DFT results

* Ge5STe4 (R-3m): MS2 heat of formation -0.1 eV per atom
* tetragonal Au$_{5}$Ge$_{3}$F (P4/nmm, #129): r2SCAN meta-GGA heat of formation -0.2 eV per atom
* monoclinic AuRh$_{3}$Ge$_{4}$ (Pm, #6): r2SCAN meta-GGA heat of formation -0.4 eV per atom
* IF (P21/c): vdW-DF-cx (remark: doubtful: it includes the strain energy of another functional's geometry) heat of formation -1.1 eV per atom
* orthorhombic Cd$_{3}$MgSeS$_{3}$ (Amm2, #38): r2SCAN meta-GGA heat of formation -1.0 eV per atom
* MnCo3Ga2 (P-3m1): MACE-MPA-0 (machine-learned potential) heat of formation -0.3 eV per atom
* monoclinic YbKSiS$_{4}$ (P2$_{1}$, #4): HSE06+D3 heat of formation -1.5 eV per atom
* monoclinic Nb$_{2}$TaSe$_{6}$H$_{3}$ (Cm, #8), Cm-ordered, unlike-pair fraction 33%: DFT-LDA (remark: doubtful: it includes the strain energy of another functional's geometry) heat of formation -0.9 eV per atom